DFT results

When monoclinic WO$_{3}$ (space group No. 14) (temperature: 300) is calculated with Boltzmann equation in r2SCAN+U, the mean phonon thermal conductivity κ$_{ph}$ at 300 K calculated using r2SCAN with a Hubbard U correction is 6.96 W/mK, the κ$_{lat}$ along the lowest-conductivity axis (T = 300 K, BTE, r²SCAN+U) is 5.43 W/mK, the ratio of κ$_{ph}$ along the most conductive direction to that along the least conductive (300 K, Boltzmann equation, r²SCAN+U) is 1.80, the mean phonon Γ/ω (r2SCAN+U, 300 K) is 1.9 % and the relative contribution of phonon coherences to the lattice thermal conductivity at 300 K (BTE, r2SCAN+U) is 11.28 %.
We ran Boltzmann equation in r2SCAN+U on MnCr$_{2}$O$_{8}$ (space group No. 58) (temperature: 300) (remark: without scattering by spins) and found that its mean phonon thermal conductivity κ$_{ph}$ at 300 K calculated using r2SCAN with a Hubbard U correction is 5.98 W/mK, its κ$_{lat}$ along the lowest-conductivity axis (T = 300 K, BTE, r²SCAN+U) is 3.40 W/mK and its ratio of κ$_{ph}$ along the most conductive direction to that along the least conductive (300 K, Boltzmann equation, r²SCAN+U) is 2.56.